First-principles data

1. BaV(BO3)2 (No. 148): r2SCAN+U (remark: has imaginary modes) most imaginary phonon frequency -36 cm-1, highest phonon frequency 1385 cm-1, highest longitudinal phonon frequency at gamma 1376 cm-1